Crystal & Symmetry & Theory & Result \\
\hline
tetragonal La-Sc-Pd-Sn compound La$_{2}$ScPd$_{3}$Sn$_{4}$ & P$\bar{4}$m2 & r²SCAN & imaginary part of the interband dielectric function at 0.5 eV 51; imaginary part of the interband dielectric function at 0.75 eV 24; imaginary part of the interband dielectric function at 1 eV 23; imaginary part of the interband dielectric function at 1.25 eV 23; imaginary part of the interband dielectric function at 1.5 eV 20; imaginary part of the interband dielectric function at 2 eV 15 \\
tetragonal ordered SrCu$_{2}$As$_{1.5}$P$_{0.5}$ & P$\bar{4}$m2 & r²SCAN & imaginary part of the interband dielectric function at 3 eV 11; imaginary part of the interband dielectric function at 5 eV 8.3 \\
tetragonal Ti-Ru-Pt compound Ti$_{3}$Ru$_{2}$Pt & P4/mmm & r²SCAN & imaginary part of the interband dielectric function at 3 eV 27; imaginary part of the interband dielectric function at 5 eV 13 \\
orthorhombic Mg-Pd-Cu-Au compound MgPdCuAu & Pmmm & r²SCAN & imaginary part of the interband dielectric function at 0.5 eV 51; imaginary part of the interband dielectric function at 0.75 eV 38; imaginary part of the interband dielectric function at 1 eV 43; imaginary part of the interband dielectric function at 1.25 eV 34; imaginary part of the interband dielectric function at 1.5 eV 25; imaginary part of the interband dielectric function at 2 eV 13 \\